At the PBEsol+D3(BJ) level, MgZnGa$_{4}$O$_{8}$ [F$\bar{4}$3m] shows a unit cell volume (56 atoms) of 584.7 Å³.

According to PET-OMAD-S (machine-learned potential), In$_{3}$BiSe [P2$_{1}$/m] has a volume of the unit cell (10 atoms) of 291.0 Å³.

At the DFT (PBEsol) level, Fe$_{3}$Pd$_{2}$Ni [Imma] shows a conventional cell volume (24 atoms) of 298.3 Å³.

At the vdW-DF-cx level, Tl$_{2}$ZnSe$_{2}$S$_{2}$ [C2] shows a conventional cell volume of 361.5 Å³ and a number of atoms in the cell of 14.

At the DFT (PBEsol) level, CsRb$_{3}$H$_{4}$ [Pm$\bar{3}$m] shows a volume of the unit cell of 219.5 Å³ and a number of formula units Z of 1.

According to r²SCAN+rVV10, LaYCl$_{6}$ [R$\bar{3}$] has a unit cell volume (hexagonal axes, 24 atoms) of 702.7 Å³.

According to PBE+D3(BJ), CeLaTe$_{6}$ [Amm2] has a unit-cell volume (Z = 2) of 484.2 Å³.

According to DFT-LDA, HfSH$_{2}$ [R3m] has a unit cell volume (hexagonal axes, Z = 3) of 124.6 Å³.